DFT results

When MgSe [P6_3mc, #186] is calculated with r²SCAN+D4, the unit-cell volume is 520.9 Å³, the number of atoms in the cell is 20 and the volume per atom is 26.04 Å³.